Computed values

[r2SCAN] BeCN₂ [I4̄m2]: cell volume (Z = 2) = 75.76 Å³
[r2SCAN+rVV10] Ba₂Ga₆Sn₉Sb₂ [F4̄3m]: cell volume = 4811 Å³, number of atoms in the cell = 152
[SevenNet-l3i5 (machine-learned potential)] Cu₂Ag₃ [Immm]: cell volume = 156.3 Å³, number of atoms in the cell = 10
[PET-OMat-S (machine-learned potential)] Pt₇Cu [Fm3̄m]: cell volume (Z = 4) = 485.6 Å³, volume per atom = 15.17 Å³
[r2SCAN] K₂Cu₁₀S₇ [C2]: cell volume (38 atoms) = 660.8 Å³, volume per atom = 17.39 Å³
[HSE06] ScAlO₃ perovskite: cell volume (20 atoms) = 185.0 Å³, volume per atom = 9.250 Å³
[r2SCAN] FePdAs₆ [C2/m]: cell volume = 593.9 Å³, number of formula units Z = 4
[PET-MAD-S 1.6 (machine-learned potential)] Na₅NCl₂ [R3̄m]: cell volume (hexagonal axes) = 499.2 Å³, number of formula units Z = 3
[r2SCAN+rVV10] Tl₂Cd₂Te₃ [Imm2]: cell volume (Z = 2) = 459.2 Å³
[LDA] Ca₂TeCl₂ [P3̄m1]: cell volume (Z = 1) = 128.8 Å³
[SevenNet-l3i5 (machine-learned potential)] In₅AlP₄Sb₂ [P3m1]: cell volume (12 atoms) = 342.5 Å³
[r2SCAN] La₃Pd₂Al₇ [R3̄m]: cell volume (hexagonal axes) = 736.6 Å³, number of atoms in the cell = 36
[r2SCAN] MnRuP [P6̄2m]: cell volume (9 atoms) = 120.2 Å³, volume per atom = 13.36 Å³
[HSEsol] Li₄GeSe₄ [I4̄2m]: cell volume = 401.4 Å³, number of formula units Z = 2
[r2SCAN] Ca₄AuTe₃ [Pm3̄m]: cell volume = 251.5 Å³, number of atoms in the cell = 8
[r2SCAN] MgNbPd6 [Fm-3m]: cell volume = 484.5 Å³, number of formula units Z = 4
[r2SCAN] MgNiP [F-43m]: cell volume = 172.0 Å³, number of formula units Z = 4
[MACE-MPA-0 (machine-learned potential)] Ga₆AsP₂Sb₃ [P31m]: cell volume = 310.6 Å³, number of atoms in the cell = 12
[HSE06] tetragonal CaTiO₃ perovskite: cell volume = 222.9 Å³, number of atoms in the cell = 20, volume per atom = 11.15 Å³
[rMS-RPBEl] Cs₂Pd₃Se₄ [Fmmm] (remark: doubtful: it relaxed to a cell whose proportions differ from the given one's by over 8%): cell volume = 1224 Å³, number of atoms in the cell = 36
[PBE] Zr₃WO₈ [P1]: cell volume = 139.6 Å³, number of formula units Z = 1, volume per atom = 11.63 Å³
[PBE] In₄Ga₄As₃P₅ [Amm2]: cell volume = 787.8 Å³, number of formula units Z = 2
[WC] Zr₂CS [R3m]: cell volume (hexagonal axes) = 180.2 Å³, number of atoms in the cell = 12
[r2SCAN] Zr₂IrPd₃Si₄ [P4̄m2]: cell volume = 158.9 Å³, number of formula units Z = 1, volume per atom = 15.89 Å³